Simulation summary

## orthorhombic Pd3 Rb2 S6 Th1 in #69
r²SCAN+rVV10 results
unit cell volume: 2414 Å³
number of atoms in the cell: 96
volume per atom: 25.15 Å³

## orthorhombic Al1 Bi1 Pd6 in #38
r2SCAN results
unit cell volume (48 atoms): 760.8 Å³
volume per atom: 15.85 Å³

## cubic Bi1 O3 W1 in #221
r2SCAN results
unit cell volume (Z = 1): 64.65 Å³
volume per atom: 12.93 Å³

## orthorhombic Al1 B1 Mn1 in #63
PBE results
unit cell volume (Z = 4): 123.0 Å³

## rock-salt lithium bromide
r2SCAN results
unit cell volume (8 atoms): 164.6 Å³

## monoclinic S6 Sn2 Ti1 in #12
PET-MAD-S 1.6+D3(BJ) (machine-learned potential) results
unit cell volume: 392.6 Å³
number of formula units Z: 2

## trigonal Br2 La2 Si1 in #164
r²SCAN+D3(BJ) results
unit cell volume: 166.1 Å³
number of formula units Z: 1

## trigonal Cd1 S5 Se1 Zn5 in #156
PET-OMAD-S (machine-learned potential) results
unit cell volume: 247.4 Å³
number of formula units Z: 1
volume per atom: 20.62 Å³

## cubic Ba1 Ga1 Ir1 Ti1 in #216
r2SCAN results
unit cell volume: 311.7 Å³
number of atoms in the cell: 16

## WSn3Se8 in P-3m1
rVV10 results
unit cell volume: 308.5 Å³
number of atoms in the cell: 12

## cubic Ba1 Ge1 Pd1 in #198
r2SCAN results
unit cell volume (12 atoms): 315.4 Å³

## rock-salt GaN in Fm-3m
GFN1-xTB (tight binding) results
unit cell volume (Z = 4): 88.36 Å³

## orthorhombic Hf1 Si2 Ti1 in #65
LDA results
unit cell volume: 122.1 Å³
number of atoms in the cell: 8

## rhombohedral lithium hexafluoroniobate in #148
SevenNet-l3i5 (machine-learned potential) results
remark: doubtful
unit cell volume (hexagonal axes, 24 atoms): 382.0 Å³

## tetragonal Ag1 K2 Nb1 O4 in #82
HSE06 results
unit cell volume: 314.6 Å³
number of atoms in the cell: 16

## orthorhombic Mo1 W1 in #65
vdW-DF2 results
unit cell volume: 67.65 Å³
number of atoms in the cell: 4

## trigonal Be3 Se5 Te1 Zn3 in #156
PET-OMAD-S (machine-learned potential) results
unit cell volume (Z = 1): 245.8 Å³

## monoclinic S4 Sn1 V1 in #12
rVV10 results
unit cell volume: 250.6 Å³
number of formula units Z: 2

## 211 MAX phase Ta2AlC
r2SCAN results
unit cell volume (Z = 2): 114.1 Å³

## InAg2Sb in P21/m
r2SCAN results
unit cell volume (Z = 2): 176.7 Å³

## tetragonal Ga1 In2 in #139
PBE+rVV10L results
unit cell volume: 143.8 Å³
number of atoms in the cell: 6
volume per atom: 23.97 Å³

## monoclinic Cu2 Hg1 S3 Se1 Si1 in #8
r2SCAN results
unit cell volume: 319.2 Å³
number of atoms in the cell: 16

## tetragonal Ir2 Si2 Sr1 in #139
r²SCAN+rVV10 results
unit cell volume: 176.0 Å³
number of atoms in the cell: 10

## CaFeC in P4/nmm
r²SCAN+rVV10 results
unit cell volume: 95.82 Å³
number of formula units Z: 2